Calculated properties

crystal & space group & case & method & surface EA [eV] \\
\hline
MgCu2SiSe3Te & Cm & (010) surface, 4.1 Å film & optPBE-vdW & 3.98 \\